Calculated properties

Crystal & Space group & Case & Functional & Result & observed \\
\hline
rhombohedral NaCa$_{3}$RuO$_{6}$ & No. 167 & gap: HSE06, wavelength: 193, thickness: 500 & an independent-particle absorption spectrum (r²SCAN, shifted to HSE06's gap) & calculated absorption onset relative to the band gap 0.03 eV; index of refraction n for 193 nm light 2.27; Δn(193 nm) 0.173 & - \\
wurtzite-stannite Cu2ZnGeS4 & - & - & an independent-particle absorption spectrum (r²SCAN, shifted to HSE06's gap) & calculated absorption onset relative to the band gap 0.17 eV; Δn(589 nm) 0.276; index of refraction n for 589 nm light 2.95 & Cu2ZnGeS4 (phase not stated): refractive index 2.65 (at 886 nm, at photon energy 1.4 eV) \\
Zr2Se3S3 & Pm & gap: own, wavelength: 589, thickness: 500 & r²SCAN+rVV10 & calculated absorption onset relative to the band gap 0.51 eV; calculated Kane energy parameter of the lowest vertical band-to-band transition 0.00 eV; index of refraction n for 589 nm light 3.14; Δn(589 nm) 0.846 & - \\
Ba2CdS3 & Pnma & gap: G0W0, wavelength: 589, thickness: 500 & an independent-particle absorption spectrum (r²SCAN, shifted to G0W0's gap) & calculated absorption onset relative to the band gap 0.16 eV; index of refraction n for 589 nm light 2.25; Δn(589 nm) 0.034 & - \\